Simulation summary

Crystal	Symmetry	Functional	Remark	net spin moment [μ_B/atom]
Ca4P6O19	P-1	r2SCAN	-	0.0
Ta9Os15Al8	F-43m	r2SCAN	-	0.0
BaSrSi2P4	I-4	HSEsol	-	0.0
VMoO5 (vanadyl molybdate)	P-1	r²SCAN+U	-	0.0
ordered MnS0.25Te0.75	R3m	HSE06	not the ground state	2.5
Ni4Rh4Ga	I4/mmm	r2SCAN	-	0.5
ScRh4PdGa2	P4/mmm	r2SCAN	-	0.2
RuAl2Sn4	Cmcm	r2SCAN	-	0.0